First-principles data

Crystal, Symmetry, Theory, Mean interband ε2 from 800 to 2500 nm
CaIr2Al9 intermetallic, I41/amd, r2SCAN meta-GGA, 39
LaZrTaIr2 intermetallic, I-4m2, r2SCAN meta-GGA, 25
Pd4Au3Bi intermetallic, I4/mmm, r2SCAN meta-GGA, 42
ZrPt2Cu, Pmmn, r2SCAN meta-GGA, 23
D023 ZrAl3, I4/mmm, r2SCAN meta-GGA, 23
Fe4CoAl intermetallic, P4/mmm, r2SCAN meta-GGA, 36
LaGe, Cmcm, r2SCAN meta-GGA, 21
Hf3NiRh2Al3, P-62m, r2SCAN meta-GGA, 27
VFeZn, P3m1, r2SCAN meta-GGA, 36
W2Rh4Pt3 intermetallic, C2/m, r2SCAN meta-GGA, 73
Pd15PtBi4, P4/mmm, r2SCAN meta-GGA, 59
Zr6PdAs2, P-62m, r2SCAN meta-GGA, 36
ordered Ta0.5Nb0.5Mo3, P4/mmm, r2SCAN meta-GGA, 40
calcium rhodium phosphide CaRh2P2, P-3m1, r2SCAN meta-GGA, 16
Sr4PdPt intermetallic, I41/amd, r2SCAN meta-GGA, 29
La3Pd3In2Sn intermetallic, Amm2, r2SCAN meta-GGA, 30